compound	symmetry	method	result
NaZnVF6	P-31c	r²SCAN+U	Curie–Weiss θ -0.65 K
K2Zn3SnP4	Cm	r²SCAN shifted to the HSE06 gap	calculated blueshift of the absorption onset from the bandgap 0.82 eV; energy at which direct absorption first reaches 10 per micrometre 2.71 eV; α_dir(589 nm) 4.5 per μm; ideal solar cell efficiency for a 0.5 μm thick absorber with direct absorption only 18.6 %